Calculated properties

compound	space group	method	field gradient's asymmetry (Mn)
tetragonal Hf2MnPt	P4/mmm, no. 123	r2SCAN meta-GGA	0.00